First-principles data

Ta₂Y₅C₇ [Cmmm]
functional: DFT (r2SCAN)
electrons per atom (filled shells, Y 4d): 1.9
band centre from the Fermi level (filled shells, Y 4d): -2.80 eV
electrons per atom (filled shells, Ta 5d): 3.6
band centre from the Fermi level (filled shells, Ta 5d): -2.91 eV
electrons per atom (filled shells, C 2p): 3.3
band centre from the Fermi level (filled shells, C 2p): -3.41 eV

CuIr₃Ce₂ [R3̄m]
functional: DFT (r2SCAN)
states at the Fermi level per eV per atom of its element (Ce 5d): 0.56
states at the Fermi level per eV per atom of its element (Ce 4f): 1.56
states at the Fermi level per eV per atom of its element (Ir 5d): 0.35
states at the Fermi level per eV per atom of its element (Cu 3d): 0.18